r²SCAN run on Sc2TeS (R3m) finished: transmittance of daylight through a film 10 nm thick = 44 %, plasmonic quality −ε1/ε2 at 633 nm = 0.00, reflectance at 633 nm = 44 %, contrast of the reflectance between polarisations at 633 nm = 9 points, mean ε2 of the transitions between bands from 800 to 2500 nm = 32.3, mean absorption of a small sphere in water from 700 to 1350 nm = 7.9 μm² per μm³